Calculated properties

At the r2SCAN meta-GGA level, monoclinic Ba₈AuSn₂ (C2/m, No. 12) shows a log-log slope of magnetic moment versus volume of 1.42 and a bulk modulus B of 15.7 GPa.

At the r2SCAN meta-GGA level, V6PdAs (Pm-3) shows a log-log slope of magnetic moment versus volume of 1.57 and a bulk modulus B of 202 GPa.

In the lab, Ce3Pt3Bi4 (I-43d) shows a bulk modulus of 95 GPa (approximate, low-temperature limit (T to 0 K), neutron diffraction under pressure). According to r2SCAN+rVV10, cubic Ce₃Pt₃Bi₄ (I4̄3d, No. 220) has a log-log slope of magnetic moment versus volume of 2.28 and a bulk modulus B of 78.5 GPa.

At the r2SCAN meta-GGA level, tetragonal CrCoRh₄Ga₂ (P4/mmm, No. 123) shows a log-log slope of magnetic moment versus volume of 0.52 and a bulk modulus B of 214 GPa.

According to r2SCAN meta-GGA, rhombohedral Sc₄CoPd₂Zn (R3̄m, No. 166) has a log-log slope of magnetic moment versus volume of 1.20 and a bulk modulus B of 104 GPa.

At the r2SCAN meta-GGA level, tetragonal MoPt₂Zn (P4/mmm, No. 123) shows a log-log slope of magnetic moment versus volume of 5.98 and a bulk modulus B of 228 GPa.

According to r2SCAN meta-GGA, monoclinic CaCuPtO₄ (C2/c, No. 15) has a log-log slope of magnetic moment versus volume of 0.09 and a bulk modulus B of 121 GPa.

At the r2SCAN meta-GGA level, hexagonal Mn₆Ge₂P (P6̄2m, No. 189) shows a log-log slope of magnetic moment versus volume of 0.57 and a bulk modulus B of 141 GPa.